1. ScNbCo2 (P4/mmm): r²SCAN unscreened Drude plasma frequency ħω_p 3.64 eV, minimum Drude plasma frequency over polarization directions 2.81 eV, energy of the lowest plasmon mode 14.56 eV, solar absorptivity of the opaque material 48 %, light transmittance τ_v of a 10 nm layer 19 %, width of the photon-energy range with hyperbolic dispersion 0.00 eV
2. Sc8As3Se4 (C2/m): r²SCAN plasma frequency ω_p 2.83 eV, rms Fermi velocity ⟨v_F²⟩^(1/2) 3.75 ×10⁵ m/s, product of electrical resistivity ρ and carrier mean free path λ 25.5 ×10⁻¹⁶ Ω m², lowest plasma frequency ω_p 2.64 eV, largest principal value of ω_p 3.05 eV, electrical resistivity times electron mean free path (ρ·λ) for transport along the best axis 23.0 ×10⁻¹⁶ Ω m²
3. Mo3W4Nb (Pmmm): r²SCAN minimum W–Mo interatomic distance 2.72 Å, minimum Nb–W interatomic distance 2.75 Å
4. UMnSr2O6 (P21/c): HSE largest sphere-integrated Mn moment magnitude 4.23 Bohr magnetons, largest sphere-integrated U moment magnitude 0.14 Bohr magnetons
5. Zn3La (Pmmn): SOGGA average DOS within approximately ±0.2 eV of the Fermi level 0.688 states/eV per atom
6. α-quartz silicon(IV) oxide (P3221), hafnium-for-silicon substitution neighboring an oxygen self-interstitial: HSE spin magnetic moment in the +2 charge state 2 Bohr magnetons, spin magnetic moment in the 0 charge state 0 Bohr magnetons, spin magnetic moment in the -1 charge state 1 Bohr magnetons, spin magnetic moment in the -2 charge state 0 Bohr magnetons
7. SnAuLa3S7 (P63): r²SCAN effective mass of holes in the a–b plane 0.96 mₑ, m*_h,∥c 3.8 mₑ
8. CaNaAt3 (P63/mmc): DD-r²SCANH theoretical E_g (direct) 3.643 eV
9. InCaF3 (R3m): r²SCAN ε_∞ 3.07, ionic permittivity 7.64, real part of the refractive index 1.75, linear birefringence 0.019, reflectivity below the band gap 0.075, optical polarizability 8.57 Å³ per formula unit
10. tetragonal lead titanium oxide (P4mm): OFR2 (remark: doubtful: it relaxed to a cell whose proportions differ from the given one's by over 8%) theoretical maximum bandgap in the neighbourhood of the Fermi energy 1.847 eV, theoretical energy separation between the highest filled and lowest empty states 1.847 eV
11. tetragonal TaAs(103)/monoclinic La2SiO5(100): r²SCAN+rVV10 (remark: this method failed a lab check: work of separation) work of separation per unit area 1.04 J m-2
12. CaBiTiP3O12 (R3c): r²SCAN shifted to the HSE06 gap photon energy at which the direct absorption coefficient reaches 1 μm⁻¹ 2.88 eV, theoretical E_onset − E_g 0.11 eV, photon energy at which the direct absorption coefficient reaches 10 μm⁻¹ 3.86 eV, absorption coefficient at 589 nm from direct transitions 0.00 per μm, photovoltaic efficiency limit of a 0.5 μm film from direct optical transitions 5.9 %